Crystal, Symmetry, Theory, Remark, Result
2H-BaMnO3, P63/mmc, r2SCAN+U, -, unit-cell volume (10 atoms) 136.9 Å³
orthorhombic Y₂Pd₄Zn₃, No. 64, r²SCAN, -, cell volume V 631.4 Å³; number of formula units Z 4
monoclinic Ta₂Nb₄Se₁₅, No. 8, r²SCAN, -, cell volume V 1129 Å³; number of formula units Z 2
tetragonal Ag₂AuIn, No. 119, r²SCAN, -, conventional cell volume 146.7 Å³; number of formula units Z 2; volume per atom 18.34 Å³
triclinic CuSnF₆, No. 2, AM05, doubtful, unit cell volume 101.7 Å³; number of formula units Z 1; volume per atom 12.72 Å³
hexagonal TlLuTe₂, No. 194, BEEF-vdW, -, volume of the conventional unit cell 283.4 Å³; number of formula units Z 2
orthorhombic KLaNiN₂, No. 59, r²SCAN, -, cell volume 206.7 Å³; number of atoms in the cell 10
orthorhombic NiTeO₄, No. 74, r2SCAN+U+rVV10, -, volume of the unit cell (Z = 4) 319.2 Å³; volume per atom 13.30 Å³
La2Fe3Ga14, I4mm, r²SCAN, -, cell volume (Z = 2) 685.9 Å³
tetragonal Pd₉AgBi₂, No. 123, GGA-PBEsol, -, cell volume (12 atoms) 194.3 Å³; volume per atom 16.19 Å³
tetragonal Cs₂Li₄Br₅Cl, No. 121, PET-MAD-S 1.6 (machine-learned potential), -, cell volume (Z = 2) 698.0 Å³
hexagonal TbRhIn, No. 189, r²SCAN, -, volume of the unit cell (Z = 3) 190.3 Å³; volume per atom 21.14 Å³
tetragonal Na₂Au₂SeTe, No. 99, DFT-LDA, -, volume of the conventional unit cell (6 atoms) 131.0 Å³
tetragonal Li₂CdSiSe₄, No. 121, optB86b-vdW+U, -, cell volume V (16 atoms) 383.5 Å³
Y4Sb2Te3, P-43m, r²SCAN, -, volume of the unit cell 370.1 Å³; number of atoms in the cell 9
orthorhombic Mg₂Au, No. 62, r²SCAN, -, unit cell volume (12 atoms) 227.9 Å³
trigonal TiP₂O₆F₂, No. 164, HSE06+D3, -, unit cell volume (Z = 1) 141.7 Å³
hexagonal Ru₃Rh, No. 187, r²SCAN, -, unit cell volume 54.20 Å³; number of atoms in the cell 4; volume per atom 13.55 Å³
trigonal CaMg₂Sb₂, No. 164, GGA-PBEsol, -, volume of the unit cell (Z = 1) 139.3 Å³
ilmenite NaBiO₃, No. 148, r²SCAN, -, "unit-cell volume (hexagonal axes, Z = 6) 429.9 Å³; volume per atom 14.33 Å³"
K2PtCl6-type Rb₂HfCl₆, -, GGA-PBEsol, -, conventional cell volume (Z = 4) 1029 Å³
monoclinic Na₂MnSiO₄, No. 7, r2SCAN+U, -, volume of the conventional unit cell (Z = 2) 209.3 Å³
WO2Br2, P4/mmm, mBEEF, -, unit cell volume 123.5 Å³; number of atoms in the cell 5
GeSi3C3Sn, P3m1, rev-vdW-DF2, -, cell volume 227.8 Å³; number of formula units Z 2; volume per atom 14.24 Å³